When hexagonal elemental cadmium (P6/mmm) is calculated with DFT (PBEsol), the unit cell volume is 64.70 Å³ and the number of atoms in the cell is 3.
We ran r2SCAN meta-GGA on trigonal Cu1 Ir2 Pt2 (P-3m1) and found that its unit-cell volume (Z = 1) is 71.15 Å³.
We ran DFT (PBEsol) on cubic Au1 Li1 Mg1 Sn1 (F-43m) and found that its unit cell volume (Z = 4) is 287.5 Å³.
When monoclinic N8 Si5 Zr1 (Pm) is calculated with GFN1-xTB (tight binding), the volume of the unit cell is 168.2 Å³, the number of formula units Z is 1 and the volume per atom is 12.01 Å³.
We ran PET-OMat-S (machine-learned potential) on Sr3CaMg6Ga2 (R3m) and found that its unit cell volume (hexagonal axes) is 1019 Å³ and its number of formula units Z is 3.
When Na6CTe (P-6m2) is calculated with DFT (PBE), the unit cell volume is 206.8 Å³ and the number of atoms in the cell is 8.
We ran r2SCAN meta-GGA on hexagonal Ge1 N1 Sn2 (P6_3/mmc) and found that its unit-cell volume is 150.1 Å³, its number of atoms in the cell is 8 and its volume per atom is 18.77 Å³.
We ran r2SCAN+D3(BJ) on C6H16ClN (P31c) and found that its conventional cell volume is 398.9 Å³ and its number of atoms in the cell is 48.
When cubic Al4 Cd1 Mg1 O8 (F-43m) is calculated with DFT (PBEsol), the cell volume (56 atoms) is 563.8 Å³ and the volume per atom is 10.07 Å³.
We ran PET-OMat-S (machine-learned potential) on tetragonal Ca2 Ga3 Hg4 Mg1 (P-4m2) and found that its conventional cell volume is 240.5 Å³ and its number of atoms in the cell is 10.
We ran PET-OMAD-S (machine-learned potential) on Ga2PN (C2/m) and found that its volume of the unit cell (16 atoms) is 248.1 Å³.
When trigonal C2 K2 Pt1 (P-3m1) is calculated with DFT-LDA, the volume of the unit cell is 110.3 Å³, the number of formula units Z is 1 and the volume per atom is 22.07 Å³.
We ran HSE06+D3(BJ) on As4Se4I3Br (Cm) and found that its unit cell volume (24 atoms) is 662.1 Å³.
We ran DFT-LDA on hexagonal As1 Rb2 Sb1 Zn2 (P-6m2) and found that its cell volume is 173.2 Å³ and its number of formula units Z is 1.
We ran r2SCAN meta-GGA on Sc2ZrCu4Si4 (Immm) and found that its unit cell volume is 326.0 Å³ and its number of atoms in the cell is 22.
We ran r2SCAN+rVV10 on Sc2ON (R-3m) and found that its cell volume (hexagonal axes) is 133.1 Å³ and its number of atoms in the cell is 12.
When CoSb2O6 (P-31m) is calculated with DFT (PBEsol), the conventional cell volume (9 atoms) is 103.1 Å³.
When monoclinic Cu4 Ge1 Mg2 S8 Si1 (Pm) is calculated with r2SCAN meta-GGA, the cell volume V is 303.3 Å³ and the number of formula units Z is 1.
We ran SevenNet-0 (machine-learned potential) on rhombohedral Ag2 Al1 Au1 Sc4 (R-3m) and found that its conventional cell volume (hexagonal axes) is 477.7 Å³ and its number of formula units Z is 3.
When rhombohedral strontium nitride iodide (R-3m) is calculated with PET-OMat-S+D3(BJ) (machine-learned potential), the volume of the unit cell (hexagonal axes) is 316.7 Å³ and the number of formula units Z is 3.
When orthorhombic Cs1 Ho1 Te3 Zn1 (Cmcm) is calculated with AM05, the unit cell volume (24 atoms) is 861.6 Å³.
We ran r2SCAN+SOC on V2WGe2 (P4/mbm) and found that its unit cell volume (Z = 2) is 143.0 Å³.
When monoclinic Ca2 Co1 O6 V1 (Cm) is calculated with PBE+U, the volume of the conventional unit cell is 244.8 Å³, the number of formula units Z is 2 and the volume per atom is 12.24 Å³.
We ran r2SCAN+rVV10 on tetragonal Li3 Na1 S2 (P4/nmm) and found that its unit cell volume is 194.5 Å³ and its number of formula units Z is 2.